{"formula": "Th₃PN₃", "sg": "R3̄", "xc": "HSE06", "calculated energy band gap [eV]": 1.13}
{"formula": "Al₂BN₂P", "sg": "Imm2", "xc": "PBEsol", "remark": "doubtful", "average ε∞": 6.866, "directionally averaged long-wavelength refractive index": 2.620}
{"formula": "huntite-type YAl₃(BO₃)₄", "case": "Si incorporated on the Al sublattice, in the growth that favours it most", "xc": "r²SCAN with HSE06 band edges", "defect formation energy at mid-gap [eV]": 0.64}
{"formula": "ordered ZnGe₀.₅Si₀.₅As₂", "sg": "I4̄2m", "case": "n-type conduction", "xc": "r²SCAN+SOC", "remark": "The undoped crystal's own electrons and holes change the coefficient by 10 μV/K or more up to 10¹⁹ per cm³ at 300 K, up to 10¹⁹ at 600 K and up to 10²⁰ at 900 K, and the second set's often at heavier doping and lower temperature too. Those values hang on the overlap, and on giving electrons and holes the same relaxation time. r2SCAN can close a real gap. HSE06 gives these bands a gap of 0.35 eV", "thermoelectric power at 300 K and a carrier density of 1e+18 cm⁻³ [μV/K]": -62, "thermoelectric power at 300 K and a carrier density of 1e+19 cm⁻³ [μV/K]": -116, "thermoelectric power at 300 K and a carrier density of 1e+20 cm⁻³ [μV/K]": -46}
{"formula": "Sc3GaAl", "sg": "Cmcm", "xc": "r2SCAN", "μ_0M_s [T]": 0.16, "spin polarization of the density of states at the Fermi level [%]": -4}
{"formula": "ScVO2(SeO3)2", "sg": "P21/c", "xc": "r2SCAN", "low-frequency dielectric constant": 8.8}
{"formula": "CaRh₂P₂", "sg": "P3₂21", "xc": "r2SCAN", "effective mass of electrons in the (001) plane [m_0]": 0.44, "effective electron mass in the c direction [m_0]": 0.59}
{"formula": "ordered RbZnAs₀.₅P₀.₅", "sg": "P6̄m2", "case": "Rb vacancy, in the growth that favours it most", "xc": "r²SCAN+rVV10 with HSE06 band edges", "defect formation energy at mid-gap [eV]": 0.57}
{"formula": "rutile SnO₂", "case": "on the r2SCAN structure", "xc": "evGW0", "calculated lowest direct bandgap [eV]": 3.53, "expt.": "band gap 3.6 eV (n-type)"}
{"formula": "AuAlO₂", "sg": "Pna2₁", "xc": "HSE06", "remark": "without LO-TO splitting", "ω_max(Γ) [cm⁻¹]": 889}
{"formula": "Rb₂CaP₂O₆", "sg": "R3̄m", "case": "at 300 K", "xc": "r2SCAN", "upper cut-off frequency enclosing 50% of the integrated spectral thermal conductivity κ(ω) [cm⁻¹]": 83, "upper cut-off frequency enclosing 90% of the integrated spectral thermal conductivity κ(ω) [cm⁻¹]": 283}
{"formula": "Ba₂Mg₃AlGe₄", "sg": "P4̄m2", "xc": "r2SCAN", "ε2 at 0.5 eV excluding the intraband (Drude) term": 12, "ε2 at 0.75 eV excluding the intraband (Drude) term": 8.8, "ε2 at 1 eV excluding the intraband (Drude) term": 7.3, "ε2 at 1.25 eV excluding the intraband (Drude) term": 8.3, "ε2 at 1.5 eV excluding the intraband (Drude) term": 7.7, "ε2 at 2 eV excluding the intraband (Drude) term": 15}
{"formula": "CoSn2", "sg": "Fm-3m", "case": "+1% biaxial strain in the (001) plane, other dimensions held", "xc": "r2SCAN", "remark": "without LO-TO splitting", "ω_max(Γ) [cm⁻¹]": 176}
{"formula": "LaPd₄Ga₂", "sg": "P4₂/mnm", "xc": "r2SCAN", "partial DOS of La 5d states at EF per eV and La atom": 0.55, "partial DOS of La 4f states at EF per eV and La atom": 0.089, "partial DOS of Pd 4d states at EF per eV and Pd atom": 0.20, "partial DOS of Ga 4s states at EF per eV and Ga atom": 0.047, "partial DOS of Ga 4p states at EF per eV and Ga atom": 0.48}
{"formula": "Sr₃Cu₄", "sg": "Cmcm", "xc": "r2SCAN", "real part of the dielectric constant at a wavelength of 633 nm": -9.2, "optical dielectric constant (imaginary part, 633 nm)": 12}
{"formula": "Fe₂AlB₂ (061)", "sg": "Cmmm", "xc": "r2SCAN", "E_surf [J/m²]": 2.40}
{"formula": "HfV4W", "sg": "F-43m", "xc": "r2SCAN", "mean Bader atomic volume of hafnium [Å3]": 14.2, "mean Bader atomic volume of vanadium [Å3]": 13.1, "mean Bader atomic volume of tungsten [Å3]": 23.3}
{"formula": "fcc Au(110)/cubic In₂O₃(110)", "xc": "r²SCAN+rVV10", "shortest interatomic distance across the interface [Å]": 2.20, "interfacial dipole shift [eV]": 0.319}
{"formula": "NaCaMgCrSi₄O₁₂", "sg": "C2", "xc": "r²SCAN+U", "μ_0M_s [T]": 0.16}
{"formula": "Rb₂HgTeS", "sg": "P2₁/m", "xc": "r²SCAN+rVV10", "conduction-band effective mass along b [m_0]": 0.13, "electron eff. mass (2° off the (100) normal) [m_0]": 0.36, "electron effective mass along a direction 2° from [001] [m_0]": 0.97}
{"formula": "apatite-type Ba₅Mn₃O₁₂Cl", "xc": "r²SCAN+U", "ratio of bulk to shear moduli (K/G)": 2.17, "speed of longitudinal sound waves [km s⁻¹]": 4.55, "shear sound velocity [km s⁻¹]": 2.43, "average sound velocity [km s⁻¹]": 2.72, "θD [K]": 311, "κph,min [W m-1 K-1]": 0.77}
{"formula": "LaZrF₇", "sg": "P2₁", "xc": "r2SCAN", "low-frequency dielectric constant": 8.1}
{"formula": "CuAu(101) on Ni2Si(101) (Co2Si structure)", "xc": "r²SCAN+rVV10", "work of separation [J/m²]": 2.99, "adhesion energy Wad (capped at twice the metal's surface energy) [J/m²]": 2.81, "equilibrium wetting angle θeq [deg]": 0, "interfacial spacing d [Å]": 1.79}
{"formula": "Cs2HgS2", "sg": "Pbam", "xc": "r²SCAN+rVV10", "average volume per atom [Å^3/atom]": 36.3}
{"formula": "KNaLaAg(BO3)2", "sg": "P21/c", "case": "temperature: 300", "xc": "Boltzmann equation in r²SCAN", "mean κ_lat at T = 300 K obtained by solving the phonon Boltzmann equation with r2SCAN force constants [W m-1 K-1]": 0.86, "κ_lat along the lowest-conductivity axis (T = 300 K, BTE, r²SCAN) [W m-1 K-1]": 0.83, "max/min LTC anisotropy at 300 K (DFT-r2SCAN + BTE)": 1.05, "r2SCAN Boltzmann-equation mean phonon linewidth relative to frequency at 300 K [%]": 5.16, "proportion of κL due to wave-like phonon tunnelling at 300 K (Boltzmann equation, r2SCAN) [%]": 47.72}
{"formula": "Y₅Ir₂Au", "sg": "I4/mcm", "xc": "r2SCAN", "ε2 at 0.5 eV excluding the intraband (Drude) term": 60, "ε2 at 0.75 eV excluding the intraband (Drude) term": 48, "ε2 at 1 eV excluding the intraband (Drude) term": 46, "ε2 at 1.25 eV excluding the intraband (Drude) term": 35, "ε2 at 1.5 eV excluding the intraband (Drude) term": 27, "ε2 at 2 eV excluding the intraband (Drude) term": 18}
{"formula": "Na₄BaSb₂", "sg": "R3̄m", "xc": "r²SCAN+rVV10", "convex hull distance ΔE_hull [meV atom⁻¹]": 13, "cohesive energy of the solid [eV per atom]": 2.53, "density [g cm⁻³]": 3.61, "energy of formation including the spin-orbit interaction [eV per atom]": -0.765}
{"formula": "CaCu5-type LaCu₅", "xc": "r2SCAN", "average on-site harmonic force constant for lanthanum [N/m]": 90, "average on-site harmonic force constant for copper [N/m]": 88}
{"formula": "Ba₅Ti₂N₆ (001)", "sg": "P1̄", "case": "Ba-terminated, with Ba and BaN beneath, from the bulk band edges", "xc": "r2SCAN", "remark": "The ionisation energy lies outside the usual range, so it may be wrong", "surface electron affinity χ [eV]": -0.54}
{"formula": "Cu₂InCrO₄", "sg": "P3̄m1", "case": "at 300 K", "xc": "r²SCAN+U", "upper cut-off frequency enclosing 50% of the integrated spectral thermal conductivity κ(ω) [cm⁻¹]": 58, "upper cut-off frequency enclosing 90% of the integrated spectral thermal conductivity κ(ω) [cm⁻¹]": 201}
{"formula": "C₁₄H₁₆S₄", "sg": "P1̄", "xc": "r²SCAN+rVV10", "convex hull distance ΔE_hull [meV atom⁻¹]": 156, "cohesive energy of the solid [eV per atom]": 4.63, "density [g cm⁻³]": 1.56}
{"formula": "ordered GaAs₀.₅Sb₀.₅", "sg": "Amm2", "xc": "PBEsol", "ΔHf [eV per atom]": -0.19}